r2SCAN meta-GGA predicts that ZrTiInN (space group P-3m1) has a transport spin polarization (negative if minority spins dominate) of 0.0 %, a smallest principal value of the plasma frequency tensor of 2.19 eV, a highest Drude plasma frequency along any direction of 3.14 eV, a ρ_0λ of 23.7 10⁻¹⁶ Ω m², a minimum ρλ over the transport axes of 19.3 10⁻¹⁶ Ω m² and a resistivity times electron mean free path along the axis where the product is largest of 42.9 10⁻¹⁶ Ω m².

HSE06@PBE predicts that monoclinic SnPt2S2Se4 (space group C2) has a calculated minimum direct band gap of 1.302 eV.

GGA-PBEsol gives cubic Ba2YPaO6 (space group Fm-3m) (at a pressure of 10 GPa) (remark: doubtful) a hole conductivity effective mass (directional harmonic mean) of 0.929 m_0.

GW (G0W0 from PBE) gives InAl2P2As (space group I-4m2) a calculated band gap E_g of 2.1 eV.